Simulation summary

We ran DFT (r2SCAN) on monoclinic HoWO4Cl (C2/m) and found that its electron effective mass is 1.40 m_e.

When K2MnSi4O10 (P-1) is calculated with r2SCAN+U, the minimum silicon–oxygen bond distance d_min is 1.57 Å, the minimum manganese–oxygen bond distance d_min is 2.05 Å and the minimum potassium–oxygen bond distance d_min is 2.60 Å.

When Al0.54La0.31Si0.15Ox glass is calculated with r2SCAN+rVV10 (remark: a learned potential made the glass), the specific heat capacity in the harmonic approximation at 500 K is 0.629 J/(g K) and the specific heat capacity in the harmonic approximation at 600 K is 0.658 J/(g K).

When monoclinic PdRh3Te8 (C2/m) is calculated with r2SCAN+rVV10, the shear modulus is 25.3 GPa, the E-modulus is 66.4 GPa, the Poisson's ratio is 0.31, the volumetric mass density is 8.22 g/cm3, the incompressibility K is 55.2 GPa and the elastic anisotropy index Aᵁ is 0.84.

When substitutional Mg on the Sc site (Mg(Sc)) in orthorhombic Sc2S3 (Fddd) (Wyckoff position 16g (0.12, 0.12, 0.38)) is calculated with hybrid DFT (HSE06), the ε(-/0) − Ev is 0.02 eV and the Ec − ε(-/0) is 1.97 eV.

When tetragonal VNi7Ge2 (I4/mmm) is calculated with AM05, the calculated band gap Eg is 0.00 eV.

We ran DFT (r2SCAN) on hexagonal Y2Ni3Si (P6_3/mmc) and found that its single-crystal elastic constant C11 is 228 GPa, its single-crystal elastic constant C12 is 65.0 GPa, its single-crystal elastic constant C13 is 78.0 GPa, its single-crystal elastic constant C33 is 238 GPa and its single-crystal elastic constant C44 is 49.3 GPa.

We ran DFT (r2SCAN) on tetragonal MnNi8 (I4/mmm) and found that its μ_0M_s is 1.10 T and its spin polarization at the Fermi level is -61 %.

We ran r2SCAN + SOC on monoclinic Rb2BaAs2O6 (C2/m) and found that its r²SCAN bandgap including SOC is 4.28 eV.

When monoclinic SrBiGaO5 (C2/c) is calculated with r2SCAN + SOC, the intrinsic S at T = 900 K (DOS scattering model) is -880 uV/K.

We ran DFT (r2SCAN) on Li2Cu3(SeO3)2(SeO4)2 (C2/c) (at 600 K) and found that its frequency ω at which the normalized cumulative κL reaches 50% is 39 cm⁻¹ and its frequency ω at which the normalized cumulative κL reaches 90% is 111 cm⁻¹.

When monoclinic Rb4RuO5 (C2) is calculated with DFT (r2SCAN), the EFG tensor eigenvalue Vzz for Ru is -26.1 ×10²¹ V/m², the asymmetry parameter η of the Ru EFG tensor is 0.28, the modulus of the ruthenium nuclear quadrupole coupling e²Qq/h is 290 MHz and the highest Ru NQR frequency is 85.6 MHz.

We ran r2SCAN+rVV10 with HSE06 band edges on substitutional N on the Te site (N(Te)) in tetragonal BaTe3 (P-42_1m) (Wyck. 4e, frac. coords 0.2 0.7 0.5, defect's lowest-energy growth limit) and found that its formation energy with the Fermi level at midgap is 3.79 eV.

When hexagonal PtCoAl (P6_3/mmc) is calculated with DFT (PBEsol), the lowest optical phonon frequency at Γ (imaginary shown as negative) is -91.93 cm⁻¹.

When orthorhombic K2Li2SnTe4 (Fmm2) is calculated with DFT (r2SCAN), the bandgap (r2SCAN, SOC not included) is 1.31 eV.

We ran r2SCAN+rVV10 shifted to the HSE06 gap on monoclinic BaPaZnP3 (P2_1/m) and found that its calculated optical absorption onset relative to Eg is 0.27 eV, its photon energy at which the direct absorption coefficient reaches 10 μm⁻¹ is 1.90 eV, its direct absorption coefficient at 589 nm is 28 per μm and its ideal solar cell efficiency η (thickness L = 0.5 μm, direct absorption) is 24.9 %.